Calculated properties

Crystal	Symmetry	Functional	Result
24R-SiC	-	r2SCAN	electron Frohlich coupling 0.454; electron polaron binding 55 meV; electron polaron mass 0.58 m_e; mean longitudinal polar phonon 121 meV
CaAl2P2	P63/mmc, No. 194	r2SCAN	electron Frohlich coupling 0.483; electron polaron binding 21 meV; electron polaron mass 0.41 m_e; hole Frohlich coupling 0.368; hole polaron binding 17 meV; hole polaron mass 0.28 m_e